Compound; Space group; Functional; Energy separation between the two highest valence bands [eV]
Cu1 Sc1 Se3 Sn1; #11; r2SCAN; 0.06